Mg2CdZnS4 (space group Amm2)
functional: GGA-PBEsol
one-third of the trace of the high-frequency dielectric tensor: 5.079
long-wavelength index of refraction (isotropic average): 2.254

CaB2ZrS3O3 (space group P1)
functional: r²SCAN+D3(BJ)
one-third of the trace of the high-frequency dielectric tensor: 4.887
long-wavelength index of refraction (isotropic average): 2.211

CdSnO3 (space group P21/m)
functional: DFT-LDA
remark: doubtful
one-third of the trace of the high-frequency dielectric tensor: 4.646
long-wavelength index of refraction (isotropic average): 2.155

cesium triiodide (space group R-3m)
functional: GGA-PBEsol
one-third of the trace of the high-frequency dielectric tensor: 4.655
long-wavelength index of refraction (isotropic average): 2.158

Ca2CdAsSb (space group Cmc21)
functional: GGA-PBEsol
remark: doubtful
one-third of the trace of the high-frequency dielectric tensor: 12.21
long-wavelength index of refraction (isotropic average): 3.494

CdBe4S2Se3 (space group Imm2)
functional: r²SCAN+D4
one-third of the trace of the high-frequency dielectric tensor: 5.620
long-wavelength index of refraction (isotropic average): 2.371